Crystal & Symmetry & Method & Result \\
\hline
Zn2Hg2SSe3 & R3m & BEEF-vdW & conventional cell volume (hexagonal axes) 643.7 Å³; number of formula units Z 3 \\
F6 La1 Mn1 & P2$_1$/c & r2SCAN+U & conventional cell volume 880.0 Å³; number of formula units Z 8 \\
Al3 In1 Sb4 & P-43m & DFT (LDA) & conventional cell volume 235.6 Å³; number of formula units Z 1 \\
Ba2 Mg1 N1 Ru1 & P4/mmm & GAM & conventional cell volume 137.6 Å³; number of formula units Z 1 \\
Cs2 F5 In1 & P4/mmm & DFT (r2SCAN) & conventional cell volume (8 atoms) 188.0 Å³; volume per atom 23.50 Å³ \\
L12 TiIr$_3$ & Pm-3m & DFT (r2SCAN) & conventional cell volume (4 atoms) 57.40 Å³; volume per atom 14.35 Å³ \\
WRu2Al & Fm-3m & DFT (r2SCAN) & conventional cell volume (Z = 4) 226.4 Å³ \\
I4 Na1 Tl1 & F222 & DFT-PBE & conventional cell volume 7015 Å³; number of formula units Z 12 \\
Al3 Ga4 In1 P8 & R3m & PET-OMat-S (machine-learned potential) & conventional cell volume (hexagonal axes) 1033 Å³; number of atoms in the cell 48 \\
cubic K2LiAlF6 & Fm-3m & DFT (r2SCAN) & conventional cell volume (40 atoms) 477.6 Å³; volume per atom 11.94 Å³ \\
Ag8 Al7 F32 Mo1 & P-1 & DFT (r2SCAN) & conventional cell volume 578.4 Å³; number of formula units Z 1; volume per atom 12.05 Å³ \\
Nb2Fe3 & I4/mmm & DFT (r2SCAN) & conventional cell volume 140.7 Å³; number of formula units Z 2 \\
Mg1 S1 Se4 Zn4 & R3m & DFT-PBEsol & conventional cell volume (hexagonal axes) 671.9 Å³; number of atoms in the cell 30 \\
In6GaSb7 & R3 & hybrid DFT (HSE06) & conventional cell volume (hexagonal axes, 42 atoms) 1432 Å³ \\
Au1 Mn4 Rh3 Sb4 & P-43m & DFT-PBEsol & conventional cell volume 224.6 Å³; number of atoms in the cell 12 \\
Ag2SnSb & Fm-3m & DFT (LDA) & conventional cell volume 335.2 Å³; number of atoms in the cell 16 \\
K2Gd2Sb2Se9 & C2/m & r2SCAN+rVV10 & conventional cell volume 3338 Å³; number of formula units Z 8; volume per atom 27.82 Å³ \\
Ge2 S5 Sb2 & P-3m1 & rev-vdW-DF2 & conventional cell volume (9 atoms) 201.1 Å³; volume per atom 22.35 Å³ \\
purple plague (gold dialuminide) & - & DFT (r2SCAN) & conventional cell volume 218.3 Å³; number of atoms in the cell 12 \\
In1 N1 Zr2 & R3m & DFT (LDA) & conventional cell volume (hexagonal axes, Z = 3) 200.5 Å³; volume per atom 16.71 Å³ \\
Ga1 Rh1 Zn1 & Fdd2 & DFT-PBE & conventional cell volume (Z = 8) 343.0 Å³ \\
corundum (aluminum(III) oxide) & - & hybrid DFT (HSE06) & conventional cell volume (hexagonal axes) 253.8 Å³; number of atoms in the cell 30 \\
Ca1 In2 & Imma & DFT (r2SCAN) & conventional cell volume 327.8 Å³; number of atoms in the cell 12 \\
Ca1 Fe1 O6 Re1 & Pc & hybrid DFT (HSE06) & conventional cell volume (18 atoms) 216.5 Å³ \\